compound & symmetry & case & method & remark & result \\
\hline
Zr$_{3}$Cu$_{6}$Ga$_{5}$ intermetallic & Immm & - & r2SCAN & - & electronic DOS at the Fermi energy 0.37 per eV per atom \\
LaAgMo$_{2}$O$_{8}$ (lanthanum silver molybdenum oxide) & I-4 & at 600 K & r2SCAN & - & lattice thermal conductivity along the a axis 1.2 W/(m K); lattice thermal conductivity along the b axis 1.2 W/(m K); κ$_{L}$,c 1.1 W/(m K) \\
CdZnTe$_{2}$ (cadmium zinc telluride) & I-42d & substitutional In impurity at the Cd site ($\mathrm{In_{Cd}}$) & DD-RSH-CAM & further charges may be stable & transition level ε(1+/1-) measured from the VBM 2.11 eV; transition level ε(1+/1-) measured down from the CBM 0.20 eV \\
Ta$_{6}$CN & P-31c & - & r2SCAN & - & unscreened Drude plasma frequency ħω_p 2.64 eV; smallest principal Drude plasma energy ħω_p 2.53 eV; lowest volume plasmon energy E$_{p}$ 22.56 eV; solar energy absorption of an opaque layer 43 %; luminous transmittance T$_{lum}$ for a 10 nm thin film 18 %; bandwidth of hyperbolic dispersion 0.00 eV \\